Computed values

Sn5S2Se3 in Immm by GGA-PBEsol -> cell volume V 504.5 Å³, number of formula units Z 2, volume per atom 25.22 Å³
Ag2Be2SnS5 in #4 by r²SCAN+rVV10 -> cell volume V (Z = 2) 387.0 Å³
Co2PtNi3 in Amm2 by r²SCAN -> cell volume V (Z = 2) 138.7 Å³
Cr4Ti5Si3O20 in C2 by r²SCAN+U -> cell volume V (64 atoms) 737.9 Å³
Ru7Pt in #187 by GFN1-xTB (tight binding) -> cell volume V (Z = 1) 117.4 Å³
HfV11O18 in #1 by r²SCAN -> cell volume V 306.3 Å³, number of formula units Z 1
Ta2W in Fmmm by MACE-MPA-0 (machine-learned potential) -> cell volume V 208.8 Å³, number of formula units Z 4
MgPd5Sn in #123 by HSEsol -> cell volume V 114.9 Å³, number of formula units Z 1